formula, space group, case, theory, result
Ag2Ga2Te3Se, "C2, no. 5", "(110) facet, terminated by Ag over Te, from the bulk band edges", DFT-HSE06, surface ionization energy 5.4 eV
β-Ga2O3/β-AlGaO3 on β-Al0.5Ga1.5O3(001), -, -, a dielectric-dependent hybrid+SOC, electron barrier from the first layer into the second 0.944 eV; computed first layer's gap 5.150 eV; computed second layer's gap 6.190 eV